crystal  space group  theory  real part of the dielectric constant at a wavelength of 633 nm  imaginary part of the dielectric function at 633 nm
Ba₇Bi₃O₂  I4/mmm  r²SCAN+rVV10  10  4.6